First-principles data

crystal; space group; functional; remark; result
ordered In2Se0.5S2.5; Pmmn; HSE06 + spin-orbit coupling; -; undoped Seebeck coefficient (900 K) -570 μV/K
ordered In0.5Al0.5Se; I4/mcm; HSE06 + spin-orbit coupling; -; "undoped Seebeck coefficient (a, 300 K) 35 μV/K; undoped Seebeck coefficient (a, 600 K) 58 μV/K; undoped Seebeck coefficient (a, 900 K) 71 μV/K; undoped Seebeck coefficient (c, 300 K) -12 μV/K; undoped Seebeck coefficient (c, 600 K) -25 μV/K; undoped Seebeck coefficient (c, 900 K) -33 μV/K"
BaIn; Cmcm; HSE06 + spin-orbit coupling; -; "undoped Seebeck coefficient (c, 300 K) 0 μV/K; undoped Seebeck coefficient (c, 600 K) -3 μV/K; undoped Seebeck coefficient (c, 900 K) -10 μV/K"
BeSnP2 (beryllium tin phosphide); I-42d; r²SCAN + spin-orbit coupling; -; "undoped Seebeck coefficient (600 K) -59 μV/K; undoped Seebeck coefficient (900 K) -4 μV/K"
ordered Ga0.75Al0.25P; I-42m; r²SCAN + spin-orbit coupling; -; "undoped Seebeck coefficient (a, 900 K) -77 μV/K; undoped Seebeck coefficient (c, 900 K) -54 μV/K"
Ge2AsS2; C2/m; HSE06 + spin-orbit coupling; -; "undoped Seebeck coefficient (300 K) 5 μV/K; undoped Seebeck coefficient (600 K) 10 μV/K; undoped Seebeck coefficient (900 K) 14 μV/K"
Ta2PtSe7; C2/m; r²SCAN + spin-orbit coupling; The undoped crystal's own electrons and holes change the coefficient by 10 μV/K or more up to 10²⁰ per cm³ at 300 K, up to 10²¹ at 600 K and up to 10²¹ at 900 K, and the second set's often at heavier doping and lower temperature too. Those values, of which some even have their sign reversed, hang on the overlap, and on giving electrons and holes the same relaxation time. r2SCAN can close a real gap. HSE06 gives these bands no gap; "undoped Seebeck coefficient (best conducting, 300 K) -17 μV/K; undoped Seebeck coefficient (best conducting, 600 K) -28 μV/K; undoped Seebeck coefficient (best conducting, 900 K) -35 μV/K; undoped Seebeck coefficient (second, 300 K) 11 μV/K; undoped Seebeck coefficient (second, 600 K) 33 μV/K; undoped Seebeck coefficient (second, 900 K) 55 μV/K"
Pd3P2Se6S2; P-3m1; r²SCAN + spin-orbit coupling; The undoped crystal's own electrons and holes change the coefficient by 10 μV/K or more up to 10¹⁸ per cm³ at 900 K, and the second set's often at heavier doping and lower temperature too. Those values hang on the gap, and on giving electrons and holes the same relaxation time. r2SCAN usually makes a gap too narrow. HSE06 gives these bands a gap of 2.07 eV; "undoped Seebeck coefficient (a, 900 K) -640 μV/K; undoped Seebeck coefficient (c, 900 K) -228 μV/K"
ScIrSi (scandium iridium silicide); Pnma; r²SCAN + spin-orbit coupling; The undoped crystal's own electrons and holes change the coefficient by 10 μV/K or more up to 10²¹ per cm³ at 300 K, up to 10²¹ at 600 K and up to 10²¹ at 900 K, and the second set's often at heavier doping and lower temperature too. Those values, of which some even have their sign reversed, hang on the overlap, and on giving electrons and holes the same relaxation time. HSE06 gives these bands no gap; "undoped Seebeck coefficient (300 K) -7 μV/K; undoped Seebeck coefficient (600 K) -10 μV/K; undoped Seebeck coefficient (900 K) -11 μV/K"
Mo2SeS3; P-6m2; r²SCAN + spin-orbit coupling; The undoped crystal's own electrons and holes change the coefficient by 10 μV/K or more up to 10¹⁹ per cm³ at 900 K, and the second set's often at heavier doping and lower temperature too. Those values hang on the gap, and on giving electrons and holes the same relaxation time. r2SCAN usually makes a gap too narrow; "undoped Seebeck coefficient (a, 600 K) -235 μV/K; undoped Seebeck coefficient (a, 900 K) -163 μV/K"
BaSrCu2Se2F2; P4mm; r²SCAN + spin-orbit coupling; -; undoped Seebeck coefficient (900 K) -595 μV/K
ordered ZnGeAs0.5P1.5; C2; r²SCAN + spin-orbit coupling; -; "undoped Seebeck coefficient (best conducting, 900 K) -85 μV/K; undoped Seebeck coefficient (second, 900 K) -48 μV/K; undoped Seebeck coefficient (third, 900 K) -69 μV/K"
LuAgSi (lutetium silver silicide); P-62m; HSE06 + spin-orbit coupling; -; "undoped Seebeck coefficient (300 K) -17 μV/K; undoped Seebeck coefficient (600 K) -18 μV/K; undoped Seebeck coefficient (900 K) -10 μV/K"
Ag2Ga2TeS3; C2; r²SCAN + spin-orbit coupling; -; undoped Seebeck coefficient (900 K) -630 μV/K
In2Sn3S7 (indium tin sulfide); P2_1/m; HSE06 + spin-orbit coupling; -; "undoped Seebeck coefficient (best conducting, 600 K) -145 μV/K; undoped Seebeck coefficient (best conducting, 900 K) -64 μV/K; undoped Seebeck coefficient (third, 600 K) -602 μV/K; undoped Seebeck coefficient (third, 900 K) -409 μV/K"
SrAg2GeSe2S2; C2; r²SCAN + spin-orbit coupling; The undoped crystal's own electrons and holes change the coefficient by 10 μV/K or more up to 10¹⁸ per cm³ at 900 K, and the second set's often at heavier doping and lower temperature too. Those values hang on the gap, and on giving electrons and holes the same relaxation time. r2SCAN usually makes a gap too narrow. HSE06 gives these bands a gap of 1.09 eV; "undoped Seebeck coefficient (third, 300 K) -381 μV/K; undoped Seebeck coefficient (third, 600 K) -241 μV/K; undoped Seebeck coefficient (third, 900 K) -175 μV/K"
ScSnSe3 (scandium tin selenide); Cmc2_1; HSE06 + spin-orbit coupling; -; "undoped Seebeck coefficient (300 K) 2 μV/K; undoped Seebeck coefficient (600 K) 3 μV/K; undoped Seebeck coefficient (900 K) 4 μV/K"
AlGeS; R-3m; HSE06 + spin-orbit coupling; -; "undoped Seebeck coefficient (a, 600 K) 214 μV/K; undoped Seebeck coefficient (a, 900 K) 109 μV/K; undoped Seebeck coefficient (c, 600 K) -906 μV/K; undoped Seebeck coefficient (c, 900 K) -684 μV/K"
GeAsP; P2_1; HSE06 + spin-orbit coupling; -; undoped Seebeck coefficient (900 K) -218 μV/K
BaYCuTeSe2; Cmcm; HSE06 + spin-orbit coupling; -; undoped Seebeck coefficient (900 K) -43 μV/K
Ba2MgBi2; Ibam; r²SCAN + spin-orbit coupling; The undoped crystal's own electrons and holes change the coefficient by 10 μV/K or more up to 10¹⁸ per cm³ at 600 K and up to 10¹⁹ at 900 K, and the second set's often at heavier doping and lower temperature too. Those values hang on the gap, and on giving electrons and holes the same relaxation time. r2SCAN usually makes a gap too narrow. HSE06 gives these bands a gap of 0.51 eV; "undoped Seebeck coefficient (c, 300 K) 4 μV/K; undoped Seebeck coefficient (c, 600 K) 69 μV/K; undoped Seebeck coefficient (c, 900 K) 99 μV/K"
YAsSe; Pnma; r²SCAN + spin-orbit coupling; The undoped crystal's own electrons and holes change the coefficient by 10 μV/K or more up to 10¹⁹ per cm³ at 300 K, up to 10²⁰ at 600 K and up to 10²⁰ at 900 K, and the second set's often at heavier doping and lower temperature too. Those values, of which some even have their sign reversed, hang on the gap, and on giving electrons and holes the same relaxation time. r2SCAN usually makes a gap too narrow; "undoped Seebeck coefficient (300 K) -82 μV/K; undoped Seebeck coefficient (600 K) -97 μV/K; undoped Seebeck coefficient (900 K) -117 μV/K"
SrAg2O2 (strontium silver oxide); I4_1/amd; r²SCAN + spin-orbit coupling; -; undoped Seebeck coefficient (900 K) -701 μV/K
La3Ge3Cl2; C2/m; HSE06 + spin-orbit coupling; -; "undoped Seebeck coefficient (third, 300 K) -3 μV/K; undoped Seebeck coefficient (third, 600 K) -4 μV/K; undoped Seebeck coefficient (third, 900 K) -5 μV/K"